Task: estimate the r2SCAN result for AgBi2CuO2S2 in P-4m2.
Answer: largest purely electronic Pockels coefficient r_el 0.42 pm/V

Q: What does r2SCAN give for BaGa2O(BO3)2 in R32?
A: The largest purely electronic Pockels coefficient r_el is 1.18 pm/V.